DFT results

HSE06 + spin-orbit coupling predicts that p-type carriers in orthorhombic Ba2ScGaO5 [Imma, orthorhombic] has a thermopower at 300 K for a doping level of 1e+18 cm⁻³ of 627 μV/K, a thermopower at 300 K for a doping level of 1e+19 cm⁻³ of 429 μV/K, a thermopower at 300 K for a doping level of 1e+20 cm⁻³ of 239 μV/K and a thermopower at 300 K for a doping level of 1e+21 cm⁻³ of 85 μV/K.
HSE06 + spin-orbit coupling predicts that p-type carriers in triclinic SrCaAl2Si2N6 [P1, triclinic] has a thermopower at 300 K for a doping level of 1e+18 cm⁻³ of 568 μV/K, a thermopower at 300 K for a doping level of 1e+19 cm⁻³ of 370 μV/K, a thermopower at 300 K for a doping level of 1e+20 cm⁻³ of 180 μV/K and a thermopower at 300 K for a doping level of 1e+21 cm⁻³ of 49 μV/K.
r2SCAN + spin-orbit coupling predicts that holes in Cu2MgO4 [I41/a] (remark: The undoped crystal's own electrons and holes change the coefficient by 10 μV/K or more up to 10¹⁸ per cm³ at 600 K and up to 10¹⁹ at 900 K, and the second set's often at heavier doping and lower temperature too. Those values, of which some even have their sign reversed, hang on the gap, and on giving electrons and holes the same relaxation time. r2SCAN usually makes a gap too narrow; The holes are so heavy that they may hop rather than move in bands, which the calculation assumes) has a thermopower at 300 K for a doping level of 1e+18 cm⁻³ of 784 μV/K, a thermopower at 300 K for a doping level of 1e+19 cm⁻³ of 586 μV/K, a thermopower at 300 K for a doping level of 1e+20 cm⁻³ of 388 μV/K and a thermopower at 300 K for a doping level of 1e+21 cm⁻³ of 196 μV/K.
HSE06 + spin-orbit coupling predicts that electrons in HgC4N3H5Cl2 [P21/m] has a thermopower at 300 K for a doping level of 1e+18 cm⁻³ of -496 μV/K, a thermopower at 300 K for a doping level of 1e+19 cm⁻³ of -301 μV/K, a thermopower at 300 K for a doping level of 1e+20 cm⁻³ of -128 μV/K and a thermopower at 300 K for a doping level of 1e+21 cm⁻³ of -35 μV/K.
HSE06 + spin-orbit coupling gives p-type carriers in monoclinic AgSbS2 [C2/c, monoclinic] a thermopower at 300 K for a doping level of 1e+18 cm⁻³ of 661 μV/K, a thermopower at 300 K for a doping level of 1e+19 cm⁻³ of 464 μV/K, a thermopower at 300 K for a doping level of 1e+20 cm⁻³ of 272 μV/K and a thermopower at 300 K for a doping level of 1e+21 cm⁻³ of 105 μV/K.
r2SCAN + spin-orbit coupling gives electrons in SnSb2Te4 [R-3m] (remark: The undoped crystal's own electrons and holes change the coefficient by 10 μV/K or more up to 10¹⁸ per cm³ at 300 K, up to 10¹⁹ at 600 K and up to 10²⁰ at 900 K, and the second set's often at heavier doping and lower temperature too. Those values, of which some even have their sign reversed, hang on the gap, and on giving electrons and holes the same relaxation time. r2SCAN usually makes a gap too narrow. HSE06 gives these bands a gap of 0.12 eV) a thermopower at 300 K for a doping level of 1e+19 cm⁻³ of -145 μV/K and a thermopower at 300 K for a doping level of 1e+20 cm⁻³ of -53 μV/K.
r2SCAN + spin-orbit coupling predicts that conduction electrons in kieserite-type MgSeO4·H2O has a thermopower at 300 K for a doping level of 1e+18 cm⁻³ of -416 μV/K, a thermopower at 300 K for a doping level of 1e+19 cm⁻³ of -224 μV/K and a thermopower at 300 K for a doping level of 1e+20 cm⁻³ of -75 μV/K.
HSE06 + spin-orbit coupling predicts that conduction electrons in rhombohedral perovskite BiAlO3 has a thermopower at 300 K for a doping level of 1e+18 cm⁻³ of -490 μV/K, a thermopower at 300 K for a doping level of 1e+19 cm⁻³ of -293 μV/K, a thermopower at 300 K for a doping level of 1e+20 cm⁻³ of -117 μV/K and a thermopower at 300 K for a doping level of 1e+21 cm⁻³ of -29 μV/K.
HSE06 + spin-orbit coupling gives p-type carriers in triclinic ordered SnSe1.5S0.5 [P-1, triclinic] a thermopower at 300 K for a doping level of 1e+18 cm⁻³ of 649 μV/K, a thermopower at 300 K for a doping level of 1e+19 cm⁻³ of 453 μV/K, a thermopower at 300 K for a doping level of 1e+20 cm⁻³ of 270 μV/K and a thermopower at 300 K for a doping level of 1e+21 cm⁻³ of 108 μV/K.
HSE06 + spin-orbit coupling gives p-type carriers in monoclinic GeSeS [P21/c, monoclinic] a thermopower at 300 K for a doping level of 1e+18 cm⁻³ of 490 μV/K, a thermopower at 300 K for a doping level of 1e+19 cm⁻³ of 300 μV/K, a thermopower at 300 K for a doping level of 1e+20 cm⁻³ of 168 μV/K and a thermopower at 300 K for a doping level of 1e+21 cm⁻³ of 114 μV/K.
HSE06 + spin-orbit coupling predicts that p-type carriers in orthorhombic CuC2N3 [Cmcm, orthorhombic] has a thermopower at 300 K for a doping level of 1e+18 cm⁻³ of 676 μV/K, a thermopower at 300 K for a doping level of 1e+19 cm⁻³ of 478 μV/K, a thermopower at 300 K for a doping level of 1e+20 cm⁻³ of 280 μV/K and a thermopower at 300 K for a doping level of 1e+21 cm⁻³ of 99 μV/K.
HSE06 + spin-orbit coupling predicts that p-type carriers in monoclinic Mg(NO3)2·2H2O [P21/c, monoclinic] (remark: The holes are so heavy that they may hop rather than move in bands, which the calculation assumes) has a thermopower at 300 K for a doping level of 1e+18 cm⁻³ of 796 μV/K, a thermopower at 300 K for a doping level of 1e+19 cm⁻³ of 597 μV/K, a thermopower at 300 K for a doping level of 1e+20 cm⁻³ of 400 μV/K and a thermopower at 300 K for a doping level of 1e+21 cm⁻³ of 210 μV/K.
HSE06 + spin-orbit coupling predicts that p-type carriers in monoclinic InSb3S6 [P21/m, monoclinic] has a thermopower at 300 K for a doping level of 1e+18 cm⁻³ of 618 μV/K, a thermopower at 300 K for a doping level of 1e+19 cm⁻³ of 420 μV/K, a thermopower at 300 K for a doping level of 1e+20 cm⁻³ of 224 μV/K and a thermopower at 300 K for a doping level of 1e+21 cm⁻³ of 56 μV/K.
HSE06 + spin-orbit coupling gives p-type carriers in rhombohedral Ag3Bi3SnSe8 [R-3m, rhombohedral] a thermopower at 300 K for a doping level of 1e+18 cm⁻³ of 500 μV/K, a thermopower at 300 K for a doping level of 1e+19 cm⁻³ of 306 μV/K, a thermopower at 300 K for a doping level of 1e+20 cm⁻³ of 139 μV/K and a thermopower at 300 K for a doping level of 1e+21 cm⁻³ of 63 μV/K.
HSE06 + spin-orbit coupling gives conduction electrons in tetragonal ordered Ba0.5Sr0.5Te2 [P4/nbm, tetragonal] a thermopower at 300 K for a doping level of 1e+18 cm⁻³ of -574 μV/K, a thermopower at 300 K for a doping level of 1e+19 cm⁻³ of -377 μV/K, a thermopower at 300 K for a doping level of 1e+20 cm⁻³ of -195 μV/K and a thermopower at 300 K for a doping level of 1e+21 cm⁻³ of -79 μV/K.
r2SCAN + spin-orbit coupling gives electrons in Y3GaC [Pm-3m] (remark: The undoped crystal's own electrons and holes change the coefficient by 10 μV/K or more up to 10²⁰ per cm³ at 300 K, up to 10²⁰ at 600 K and up to 10²¹ at 900 K, and the second set's often at heavier doping and lower temperature too. Those values hang on the overlap, and on giving electrons and holes the same relaxation time. r2SCAN can close a real gap. HSE06 gives these bands no gap) a thermopower at 300 K for a doping level of 1e+18 cm⁻³ of -35 μV/K, a thermopower at 300 K for a doping level of 1e+19 cm⁻³ of -38 μV/K, a thermopower at 300 K for a doping level of 1e+20 cm⁻³ of -58 μV/K and a thermopower at 300 K for a doping level of 1e+21 cm⁻³ of -37 μV/K.
HSE06 + spin-orbit coupling gives p-type carriers in monoclinic CaAuScSe3 [P21/m, monoclinic] a thermopower at 300 K for a doping level of 1e+18 cm⁻³ of 367 μV/K, a thermopower at 300 K for a doping level of 1e+19 cm⁻³ of 231 μV/K and a thermopower at 300 K for a doping level of 1e+20 cm⁻³ of 81 μV/K.
HSE06 + spin-orbit coupling gives p-type carriers in β-SbO2 [C2/c, monoclinic] a thermopower at 300 K for a doping level of 1e+18 cm⁻³ of 632 μV/K, a thermopower at 300 K for a doping level of 1e+19 cm⁻³ of 434 μV/K, a thermopower at 300 K for a doping level of 1e+20 cm⁻³ of 238 μV/K and a thermopower at 300 K for a doping level of 1e+21 cm⁻³ of 74 μV/K.
r2SCAN + spin-orbit coupling predicts that conduction electrons in tetragonal AgMg2GaS4 [I-42m, tetragonal] has a thermopower at 300 K for a doping level of 1e+18 cm⁻³ of -314 μV/K, a thermopower at 300 K for a doping level of 1e+19 cm⁻³ of -137 μV/K and a thermopower at 300 K for a doping level of 1e+20 cm⁻³ of -37 μV/K.
HSE06 + spin-orbit coupling predicts that conduction electrons in monoclinic NaSb [P21/c, monoclinic] has a thermopower at 300 K for a doping level of 1e+18 cm⁻³ of -414 μV/K, a thermopower at 300 K for a doping level of 1e+19 cm⁻³ of -225 μV/K, a thermopower at 300 K for a doping level of 1e+20 cm⁻³ of -88 μV/K and a thermopower at 300 K for a doping level of 1e+21 cm⁻³ of -36 μV/K.
r2SCAN + spin-orbit coupling predicts that conduction electrons in trigonal ordered Mg0.5Hg0.5S [P3m1, trigonal] has a thermopower at 300 K for a doping level of 1e+18 cm⁻³ of -259 μV/K, a thermopower at 300 K for a doping level of 1e+19 cm⁻³ of -98 μV/K and a thermopower at 300 K for a doping level of 1e+20 cm⁻³ of -27 μV/K.
HSE06 + spin-orbit coupling predicts that conduction electrons in orthorhombic GaSnO(BO3) [Pnma, orthorhombic] has a thermopower at 300 K for a doping level of 1e+18 cm⁻³ of -672 μV/K, a thermopower at 300 K for a doping level of 1e+19 cm⁻³ of -474 μV/K, a thermopower at 300 K for a doping level of 1e+20 cm⁻³ of -276 μV/K and a thermopower at 300 K for a doping level of 1e+21 cm⁻³ of -88 μV/K.
r2SCAN + spin-orbit coupling predicts that conduction electrons in monoclinic BaGaAlO4 [C2, monoclinic] has a thermopower at 300 K for a doping level of 1e+18 cm⁻³ of -384 μV/K, a thermopower at 300 K for a doping level of 1e+19 cm⁻³ of -196 μV/K and a thermopower at 300 K for a doping level of 1e+20 cm⁻³ of -60 μV/K.
r2SCAN + spin-orbit coupling predicts that conduction electrons in CsCl-type CsBr [Pm-3m, cubic] has a thermopower at 300 K for a doping level of 1e+18 cm⁻³ of -510 μV/K, a thermopower at 300 K for a doping level of 1e+19 cm⁻³ of -314 μV/K, a thermopower at 300 K for a doping level of 1e+20 cm⁻³ of -136 μV/K and a thermopower at 300 K for a doping level of 1e+21 cm⁻³ of -35 μV/K.